Computed values

With r2SCAN meta-GGA, we obtain for YZr on amorphous SiO2 (remark: a learned potential made the glass) a metal gate effective work function of 3.13 eV, an electrode work function (WF) after interface cleavage of 2.79 eV and a work per unit area to separate the interface without relaxation of 2.60 J/m2.